Simulation summary

| Compound | Space group | Functional | Result |
|---|---|---|---|
| C$_{24}$H$_{24}$FeN$_6$O$_2$S$_2$ | P-1, triclinic | r2SCAN+rVV10 | conventional cell volume (59 atoms) 571.7 Å³ |
| sodium lithium chloride Na$_3$LiCl$_4$ | P-43m, cubic | MS2 | conventional cell volume 212.6 Å³; number of formula units Z 1; volume per atom 26.58 Å³ |
| CaCdSSe | Pmm2, orthorhombic | DFT (PBE) | conventional cell volume (4 atoms) 122.5 Å³; volume per atom 30.64 Å³ |
| tantalum ruthenium rhodium antimonide Ta$_2$RuRhSb$_2$ | I-42d, tetragonal | DFT (PBE) | conventional cell volume (Z = 4) 476.2 Å³; volume per atom 19.84 Å³ |
| Ca$_2$MgPAs | Cmc2$_1$, orthorhombic | DFT (PBEsol) | conventional cell volume (20 atoms) 477.6 Å³ |
| Ru2ZrGe | P4/mmm | rev-vdW-DF2 | conventional cell volume 61.79 Å³; number of atoms in the cell 4; volume per atom 15.45 Å³ |
| TlCuPaSe3 | Cmcm | r2SCAN+rVV10 | conventional cell volume (24 atoms) 630.5 Å³ |
| LuInN2 | I41/amd | HSEsol | conventional cell volume 203.8 Å³; number of formula units Z 4 |